Simulation summary

| Crystal | Space group | Method | Theoretical VBM-to-CBM gap of the insulating spin channel [eV] |
|---|---|---|---|
| Na₄Sc₃US₈ | R3̄m | r2SCAN | 2.44 |
| LiAc₂IrO₆ | P2₁/c | r2SCAN | 3.63 |
| Ag₃Mg₄Mo₆O₂₄ | P1̄ | r2SCAN | 3.13 |
| CuFe₃Cr₈S₁₆ | P4̄m2 | r2SCAN | 1.02 |